DFT results

[PET-OMAD-S (machine-learned potential)] Ba3P2 (P-3m1): unit cell volume = 171.6 Å³, number of atoms in the cell = 5, volume per atom = 34.32 Å³
[HSE06] Li2BiSbS4 (Cm): unit cell volume (16 atoms) = 350.4 Å³
[r2SCAN] CaSO4·2H2O (C2/c): volume of the unit cell = 487.7 Å³, number of formula units Z = 4, volume per atom = 10.16 Å³
[r2SCAN] Cd2Zn3O5 (Pna21): volume of the unit cell = 536.8 Å³, number of formula units Z = 4, volume per atom = 13.42 Å³
[PBE] La1 Lu1 O8 Ta2 (P2, no. 3): volume of the conventional unit cell = 159.7 Å³, number of formula units Z = 1
[SevenNet-l3i5 (machine-learned potential)] silver bifluoride (AgHF₂) (R3̄m, no. 166): unit-cell volume (hexagonal axes, 12 atoms) = 178.9 Å³
[PET-OMAD-S (machine-learned potential)] B2 TiRu (Pm3̄m, no. 221): volume of the unit cell (Z = 1) = 28.21 Å³
[r2SCAN] TiNbMoGa (Cmm2): unit-cell volume = 129.1 Å³, number of formula units Z = 2
[SCAN] copper diphosphide (CuP₂) (P2₁/c, no. 14): volume of the conventional unit cell (Z = 4) = 189.7 Å³
[r2SCAN] K2Na(BF4)F2 (I-4m2): volume of the conventional unit cell (Z = 2) = 297.4 Å³, volume per atom = 14.87 Å³
[BEEF-vdW] As1 Bi1 Ca1 O6 (P312, no. 149): volume of the conventional unit cell = 124.5 Å³, number of atoms in the cell = 9, volume per atom = 13.83 Å³
[PBEsol] Cd1 Mn1 S1 Se1 (Cm, no. 8): conventional cell volume = 193.1 Å³, number of atoms in the cell = 8